crystal	symmetry	theory	result
CsYMnCl6	P312, trigonal	r2SCAN+U+rVV10	average spin moment per Mn atom including induced moments 5 Bohr magnetons
Cs3ZnF6	C2/m	DFT (r2SCAN)	average spin moment per Zn atom including induced moments 1 Bohr magnetons